Simulation summary

compound	symmetry	functional	remark	result
Pt2Ti9C8	R-3m	r2SCAN	-	unit cell volume (hexagonal axes) 632.1 Å³; number of atoms in the cell 57
bixbyite In2O3	Ia-3	rev-vdW-DF2	-	unit cell volume 1068 Å³; number of atoms in the cell 80; volume per atom 13.35 Å³
Pd2NiNb3Ti6	Cmmm	OFR2	-	unit cell volume 378.8 Å³; number of formula units Z 2
GaSe	Fm-3m	PBEsol+D3(BJ)	-	unit cell volume (Z = 4) 154.2 Å³
SnLa4Se3	I4/mmm	HISS	-	unit cell volume (16 atoms) 482.7 Å³
GaIn4P5	I-4	r2SCAN+D3(BJ)-ATM	-	unit cell volume (20 atoms) 485.7 Å³; volume per atom 24.29 Å³
Ba2LaIn4B4N4	R3m	r2SCAN	-	unit cell volume (hexagonal axes) 962.1 Å³; number of formula units Z 3
Sn2TeI2	R-3m	r2SCAN+rVV10	-	unit cell volume (hexagonal axes) 556.0 Å³; number of atoms in the cell 15; volume per atom 37.07 Å³
Mn5Pt4Au	P4/mmm	PBEsol	not the ground state	unit cell volume (Z = 1) 146.1 Å³; volume per atom 14.61 Å³
Ni3CoLa2	R-3m	r2SCAN	-	unit cell volume (hexagonal axes, 18 atoms) 293.6 Å³
Cd5MgS6	C222	PBEsol	-	unit cell volume (24 atoms) 585.6 Å³
Rb3AuBr2	Immm	MACE-MPA-0 (machine-learned potential)	-	unit cell volume (Z = 2) 508.0 Å³; volume per atom 42.33 Å³